{"compound": "Mg4P2O", "space_group": "I4/mmm", "method": "r²SCAN", "mean Bader basin volume (Mg) [Å³]": 5.6, "mean Bader basin volume (P) [Å³]": 35.8, "mean Bader basin volume (O) [Å³]": 14.5}
{"compound": "K3NpCl7", "space_group": "Cm", "method": "r²SCAN+U", "mean Bader basin volume (K) [Å³]": 21.6, "mean Bader basin volume (Np) [Å³]": 18.5, "mean Bader basin volume (Cl) [Å³]": 33.8}
{"compound": "Cu2O(SeO3)", "space_group": "P213", "method": "r²SCAN+U", "mean Bader basin volume (Cu) [Å³]": 10.9, "mean Bader basin volume (Se) [Å³]": 15.2, "mean Bader basin volume (O) [Å³]": 13.0}
{"compound": "NaMgAsTe3", "space_group": "P2_1/m", "method": "r²SCAN+rVV10", "mean Bader basin volume (Na) [Å³]": 10.2, "mean Bader basin volume (Mg) [Å³]": 7.6, "mean Bader basin volume (As) [Å³]": 21.6, "mean Bader basin volume (Te) [Å³]": 46.8}
{"compound": "Ba7Ag(BO3)6", "space_group": "P-1", "method": "r²SCAN", "mean Bader basin volume (Ag) [Å³]": 14.2, "mean Bader basin volume (Ba) [Å³]": 24.1, "mean Bader basin volume (B) [Å³]": 1.6, "mean Bader basin volume (O) [Å³]": 16.0}
{"compound": "Th3Ga2", "space_group": "P4/mbm", "method": "r²SCAN", "mean Bader basin volume (Th) [Å³]": 28.8, "mean Bader basin volume (Ga) [Å³]": 24.9}
{"compound": "CaMgPBr", "space_group": "R-3m", "method": "r²SCAN+rVV10", "mean Bader basin volume (Ca) [Å³]": 13.8, "mean Bader basin volume (Mg) [Å³]": 6.4, "mean Bader basin volume (P) [Å³]": 40.1, "mean Bader basin volume (Br) [Å³]": 40.7}
{"compound": "SrCu3Ga2", "space_group": "Cmcm", "method": "r²SCAN", "mean Bader basin volume (Sr) [Å³]": 19.6, "mean Bader basin volume (Cu) [Å³]": 17.3, "mean Bader basin volume (Ga) [Å³]": 17.0}